Calculated properties

HLE17 run on scandium sesquisulfide (Sc₂S₃) (space group Fddd, no. 70) (remark: doubtful) finished: effective mass of electrons = 0.65 mₑ
HSE06 run on ordered Hf₀.₅Zr₀.₅O₂ (space group Pc, no. 7), complex of an Y-for-Hf substitution and an Y-for-Hf substitution, an ordered alloy finished: μ_spin(q = 0) = 0 μ_B, μ_spin(q = -2) = 0 μ_B